At the DFT-LDA level, rhombohedral GeHfO$_{6}$SnZn in R3 shows a unit-cell volume (hexagonal axes) of 355.6 Å³ and a number of formula units Z of 3.
At the MS2 level, SrRuCuSi2 in I-4m2 shows a unit-cell volume of 172.4 Å³, a number of formula units Z of 2 and a volume per atom of 17.24 Å³.
At the DFT (PBEsol) level, orthorhombic Mn2C in Pnnm, no. 58 shows a unit-cell volume (Z = 2) of 55.75 Å³ and a volume per atom of 9.291 Å³.
At the r2SCAN meta-GGA level, rhombohedral C$_{4}$OSn$_{5}$ in R$\bar{3}$m shows a unit-cell volume (hexagonal axes, 30 atoms) of 419.3 Å³.
According to DFT (PBEsol), monoclinic Ag$_{3}$S$_{2}$SbSe$_{2}$ in C2 has a unit-cell volume (16 atoms) of 396.6 Å³.
According to PET-OMat-S (machine-learned potential), monoclinic FeMnO$_{5}$Ti in Cm has a unit-cell volume (32 atoms) of 380.6 Å³.
According to r2SCAN+D4, orthorhombic Mg$_{3}$SSe$_{2}$ in Immm has a unit-cell volume (12 atoms) of 231.5 Å³.
According to r2SCAN+rVV10, orthorhombic CsI$_{3}$Tl$_{2}$ in Immm has a unit-cell volume of 569.8 Å³ and a number of formula units Z of 2.
At the r2SCAN+rVV10 level, RbTmSeS in R3m shows a unit-cell volume (hexagonal axes) of 330.7 Å³ and a number of formula units Z of 3.
At the r2SCAN+rVV10 level, trigonal Zr3SSeTe4 in P3m1, no. 156 shows a unit-cell volume (9 atoms) of 258.7 Å³.
At the r2SCAN meta-GGA level, hexagonal BRe in P$\bar{6}$m2 shows a unit-cell volume (Z = 1) of 21.14 Å³.
According to HSE06 hybrid DFT, LaCeIr2Ga6 in Amm2 has a unit-cell volume (Z = 2) of 390.4 Å³.
At the r2SCAN meta-GGA level, rhombohedral PbSe$_{2}$Zn in R$\bar{3}$m shows a unit-cell volume (hexagonal axes, 12 atoms) of 284.7 Å³.
At the r2SCAN meta-GGA level, tetragonal FO$_{4}$Rb$_{3}$ in I4/mmm shows a unit-cell volume of 323.8 Å³ and a number of formula units Z of 2.
At the HSE06 hybrid DFT level, cubic perovskite cesium cadmium fluoride shows a unit-cell volume (Z = 1) of 92.17 Å³ and a volume per atom of 18.43 Å³.
According to r2SCAN meta-GGA, cubic AlF$_{6}$Lu in Fm$\bar{3}$m has a unit-cell volume (32 atoms) of 486.1 Å³ and a volume per atom of 15.19 Å³.